Calculated properties

PBEsol+DMFT run on SmYCo in Immm, -1% (100) biaxial strain finished: electronic heat capacity coefficient γ = 10.311 mJ/(mol K²)
DFT (r2SCAN) run on Fe2Rh6Ir in C2/m finished: energy above hull = 73 meV/atom, cohesive energy = 5.50 eV/atom, states at Fermi level = 1.05 per eV per atom, unenhanced Sommerfeld coefficient = 22.23 mJ/(mol K²), density = 12.54 g/cm³, formation energy with spin-orbit coupling = -0.052 eV/atom
DFT (r2SCAN) run on CsCu4S3 in P4/mmm finished: energy above hull = 14 meV/atom, cohesive energy = 3.67 eV/atom, states at Fermi level = 0.49 per eV per atom, unenhanced Sommerfeld coefficient = 9.28 mJ/(mol K²), density = 5.31 g/cm³
DFT (r2SCAN) run on YTa2Ru3 in P4/mmm finished: energy above hull = 0.0 meV/atom, cohesive energy = 6.94 eV/atom, states at Fermi level = 0.30 per eV per atom, unenhanced Sommerfeld coefficient = 4.20 mJ/(mol K²), density = 12.1 g/cm³, formation energy with spin-orbit coupling = -0.462 eV/atom
DFT (r2SCAN) run on CoIr3 in P4/mmm finished: energy above hull = 30 meV/atom, cohesive energy = 6.49 eV/atom, states at Fermi level = 0.84 per eV per atom, unenhanced Sommerfeld coefficient = 7.88 mJ/(mol K²), density = 19.65 g/cm³, formation energy with spin-orbit coupling = 0.024 eV/atom
DFT (r2SCAN) run on Y6FeAl2 in P-62m finished: energy above hull = 59 meV/atom, cohesive energy = 4.23 eV/atom, states at Fermi level = 0.70 per eV per atom, unenhanced Sommerfeld coefficient = 14.85 mJ/(mol K²), density = 4.40 g/cm³
PBEsol+DMFT run on Zn2Cu3NiSe8 in Imm2 finished: electronic heat capacity coefficient γ = 24.74 mJ/(mol K²)
r2SCAN+U run on BaMo2O2(P2O7)2 in P21/c finished: isochoric heat capacity (50 K) = 71 J/(mol K), isochoric heat capacity (100 K) = 163 J/(mol K), isochoric heat capacity (200 K) = 292 J/(mol K), isochoric heat capacity (298 K) = 373 J/(mol K), isochoric heat capacity (600 K) = 492 J/(mol K), isochoric heat capacity (1000 K) = 540 J/(mol K)
PET-OMat, harmonic, on a structure that the potential relaxed and DFT didn't run on Nd2PdPb in P21/c finished: ratio of the lowest phonon gap's upper edge to its lower (1 if there is no gap) by a learned potential = 1, zero-point energy by a learned potential = 15.0 meV per atom, vibrational entropy at 298 K by a learned potential = 202.4 J/(mol K)
DFT (r2SCAN) run on SrAg2Al10 in Fmmm finished: energy above hull = 63 meV/atom, cohesive energy = 3.42 eV/atom, states at Fermi level = 0.34 per eV per atom, unenhanced Sommerfeld coefficient = 10.5 mJ/(mol K²), density = 4.03 g/cm³
DFT (r2SCAN) run on Sc9Al3N2 in P-3m1 finished: energy above hull = 35 meV/atom, cohesive energy = 4.95 eV/atom, states at Fermi level = 0.76 per eV per atom, unenhanced Sommerfeld coefficient = 24.9 mJ/(mol K²), density = 3.29 g/cm³
DFT (r2SCAN) run on ScAg2Zn9 in R-3m finished: energy above hull = 25 meV/atom, cohesive energy = 2.07 eV/atom, states at Fermi level = 0.22 per eV per atom, unenhanced Sommerfeld coefficient = 6.1 mJ/(mol K²), density = 7.69 g/cm³
PBEsol+DMFT run on LuCo3CuC in P6/mmm finished: electronic heat capacity coefficient γ = 14.814 mJ/(mol K²)
PBEsol+DMFT run on ZrTaMo2 in Fm-3m finished: electronic heat capacity coefficient γ = 12.208 mJ/(mol K²)
a learned potential, harmonic, on a structure that the potential relaxed and DFT didn't run on Ta3W2B5 in Cmcm finished: vibrational entropy at 298 K by a learned potential = 193 J/(mol K)
DFT (r2SCAN) run on La5CuIn4 in P4/mmm finished: energy above hull = 38 meV/atom, cohesive energy = 3.84 eV/atom, states at Fermi level = 0.77 per eV per atom, unenhanced Sommerfeld coefficient = 18.1 mJ/(mol K²), density = 6.85 g/cm³
DFT (r2SCAN) run on ZrAgZn2 in P4/mmm finished: energy above hull = 104 meV/atom, cohesive energy = 3.05 eV/atom, states at Fermi level = 0.50 per eV per atom, unenhanced Sommerfeld coefficient = 4.72 mJ/(mol K²), density = 8.10 g/cm³
DFT (r2SCAN) run on Sr2SnN2 in Cmce finished: isochoric heat capacity (50 K) = 31.0 J/(mol K), isochoric heat capacity (100 K) = 65.5 J/(mol K), isochoric heat capacity (200 K) = 97.5 J/(mol K), isochoric heat capacity (298 K) = 110.0 J/(mol K), isochoric heat capacity (600 K) = 120.5 J/(mol K), isochoric heat capacity (1000 K) = 123.0 J/(mol K)
DFT (r2SCAN) run on AgZn2 in Cmcm finished: energy above hull = 9 meV/atom, cohesive energy = 1.98 eV/atom, states at Fermi level = 0.23 per eV per atom, unenhanced Sommerfeld coefficient = 1.62 mJ/(mol K²), density = 8.77 g/cm³
PBEsol+DMFT run on Ta5Mo in P-3m1 finished: electronic heat capacity coefficient γ = 15.636 mJ/(mol K²)
DFT (r2SCAN) run on Y3NiGa3Sn2 in P-62m finished: energy above hull = 75 meV/atom, cohesive energy = 4.23 eV/atom, states at Fermi level = 0.53 per eV per atom, unenhanced Sommerfeld coefficient = 11.16 mJ/(mol K²), density = 6.60 g/cm³, formation energy with spin-orbit coupling = -0.666 eV/atom
first-order quasi-harmonic phonons in HSE06 (with r2SCAN's k-mesh correction) run on CuInSnSe4 in I-4 finished: Reuss bulk modulus at 300 K by HSE06 = 28.2 GPa, mean linear thermal expansion from 300 to 1000 K by HSE06 = 11.8 10⁻⁶/K, mean linear thermal expansion at 300 K by HSE06 = 11.4 10⁻⁶/K, mean Grüneisen parameter at 300 K by HSE06 = 0.69, heat capacity at constant pressure at 300 K by HSE06 = 168.7 J/(mol K), thermal pressure coefficient at 300 K by HSE06 = 1.00 MPa/K
DFT (r2SCAN) run on ferroelectric strontium bismuth niobium oxide (SrBi2Nb2O9) finished: isochoric heat capacity (50 K) = 60 J/(mol K), isochoric heat capacity (100 K) = 136 J/(mol K), isochoric heat capacity (200 K) = 232 J/(mol K), isochoric heat capacity (298 K) = 280 J/(mol K), isochoric heat capacity (600 K) = 328 J/(mol K), isochoric heat capacity (1000 K) = 342 J/(mol K) [experiment: heat capacity 286.4 J/(mol K) (298.15 K)]
DFT (r2SCAN) run on Au3In with iron occupying 9 out of 18 gold sites (remark: it fails the test of stability) finished: volume change on forming from the elements = -5.57 %, heat of formation = 0.0235 eV/atom, energy above competing phases = 0.1585 eV/atom
PBEsol+DMFT run on Ta4CrFe3 in I4/mmm finished: electronic heat capacity coefficient γ = 42.192 mJ/(mol K²)
DFT (r2SCAN) run on Ba4Cu11Te8S2 in Pm finished: energy above hull = 0.0 meV/atom, cohesive energy = 3.79 eV/atom, states at Fermi level = 0.21 per eV per atom, unenhanced Sommerfeld coefficient = 12.5 mJ/(mol K²), density = 6.55 g/cm³, formation energy with spin-orbit coupling = -0.781 eV/atom
DFT (r2SCAN) run on LaTl2Sn in P4/mmm finished: energy above hull = 2 meV/atom, cohesive energy = 3.33 eV/atom, states at Fermi level = 0.61 per eV per atom, unenhanced Sommerfeld coefficient = 5.72 mJ/(mol K²), density = 9.70 g/cm³, formation energy with spin-orbit coupling = -0.516 eV/atom
DFT (r2SCAN) run on V7Mo in R-3m finished: energy above hull = 16 meV/atom, cohesive energy = 4.83 eV/atom, states at Fermi level = 1.27 per eV per atom, unenhanced Sommerfeld coefficient = 23.92 mJ/(mol K²), density = 6.89 g/cm³
DFT (r2SCAN) run on CaPtP in P213 finished: energy above hull = 39 meV/atom, cohesive energy = 4.97 eV/atom, states at Fermi level = 0.18 per eV per atom, unenhanced Sommerfeld coefficient = 1.29 mJ/(mol K²), density = 7.32 g/cm³, formation energy with spin-orbit coupling = -1.234 eV/atom
DFT (PBEsol) run on PbCl2-type calcium difluoride (CaF2) finished: lowest optical phonon at the zone centre (negative if imaginary) = 85.02 cm⁻¹, mean linear thermal expansion coefficient at 300 K = 20.06 10⁻⁶/K, mean Grüneisen parameter at 300 K = 1.565, heat capacity at constant pressure at 300 K = 67.62 J/(mol K), entropy at 298.15 K = 72.84 J/(mol K) [experiment: CaF2 (Fm-3m): linear thermal expansion coefficient 19.5 10⁻⁶/K, Grüneisen parameter 1.7 (derived from expansion, compressibility and heat capacity); CaF2 (fluorite, Fm-3m): heat capacity 66.9 J/(mol K) (298 K), standard entropy 68.87 J/(mol K) (298.15 K)]
DFT (r2SCAN) run on Na2YbNb2O7 in Imm2 finished: energy above hull = 77 meV/atom, cohesive energy = 5.87 eV/atom, states at Fermi level = 0.45 per eV per atom, unenhanced Sommerfeld coefficient = 12.6 mJ/(mol K²), density = 5.46 g/cm³, formation energy with spin-orbit coupling = -2.798 eV/atom
r2SCAN+rVV10 run on amorphous 38.9In2O3-33.3MgO-27.8SiO2 (mol%) (remark: a learned potential made the glass) finished: vibrational entropy at 300 K = 2.33 k_B per atom, zero-point energy = 72.5 meV/atom